According to VASP (mBJ), GaInSb2 under −2% strain has a radiative recombination coefficient B of 0.672 10⁻¹⁰ cm³/s, a log10 of the direct Auger recombination coefficient for holes of -25.94 cm⁶/s and a height of the lowest X or L conduction-band minimum of 0.247 eV.